Simulation summary

Formula	Symmetry	Theory	Result
Bi6IrO12	R-3	DFT (r2SCAN)	cell volume V (hexagonal axes, 57 atoms) 864.7 Å³
MnInO2(BO3)	P3	r²SCAN+U	cell volume V 480.0 Å³; number of formula units Z 6; volume per atom 10.00 Å³